DFT results

tetragonal Nb3C2 in P4/mbm, no. 127 / HSE06 hybrid DFT / elastic stiffness constant C33 485.6 GPa / elastic stiffness constant C44 149.1 GPa / ν_H 0.266 / speed of sound (longitudinal, polycrystalline) 7.694 km s⁻¹ / shear sound speed (polycrystalline) 4.347 km s⁻¹ / Θ_D (elastic) 630.4 K
orthorhombic ZnSb in Pbca / revPBE+D3 / elastic stiffness constant C33 101 GPa / elastic stiffness constant C44 17.3 GPa / elastic stiffness constant C66 34.2 GPa
orthorhombic BaMnF4 in Cmc2_1, no. 36 / vdW-DF2 / elastic stiffness constant C33 65.8 GPa / elastic stiffness constant C44 17.3 GPa / elastic stiffness constant C66 20.8 GPa
skutterudite CoP3 / vdW-DF2 / elastic stiffness constant C33 252 GPa / elastic stiffness constant C44 96.6 GPa / elastic stiffness constant C66 96.6 GPa
trigonal SrSnWO6 in P312, no. 149 / PBE0-1/3 / elastic stiffness constant C33 99.23 GPa / elastic stiffness constant C44 35.61 GPa / ν_H 0.305 / speed of sound (longitudinal, polycrystalline) 5.045 km s⁻¹ / shear sound speed (polycrystalline) 2.671 km s⁻¹ / Θ_D (elastic) 365.5 K
rhombohedral Sr4RhAg3 in R-3m, no. 166 / r2SCAN meta-GGA / elastic stiffness constant C33 61.08 GPa / elastic stiffness constant C44 16.43 GPa / ν_H 0.310 / speed of sound (longitudinal, polycrystalline) 3.135 km s⁻¹ / shear sound speed (polycrystalline) 1.645 km s⁻¹ / Θ_D (elastic) 180.8 K
theta-Fe3C / rVV10 / elastic stiffness constant C33 268 GPa / elastic stiffness constant C44 13.4 GPa / elastic stiffness constant C66 124 GPa
zincochromite (ZnCr2O4) / optB86b-vdW / elastic stiffness constant C33 256 GPa / elastic stiffness constant C44 70.9 GPa / elastic stiffness constant C66 70.9 GPa